Compound	Space group	Functional	Result
YSbBr₆	C2	HSE06	calculated layer band gap 4.08 eV
Ag2Zn2Cl7	C2/m	r2SCAN+rVV10	energy above hull 94 meV/atom; cohesive energy 2.69 eV/atom; density 3.47 g/cm³